* Co2NiCu2 [R-3m], (10-11) surface, 6.4 Å film: PBEsol WF 4.7 eV